Computed values

At the AM05 level, NiPdAs [P-62m] shows a unit cell volume (Z = 3) of 121.6 Å³.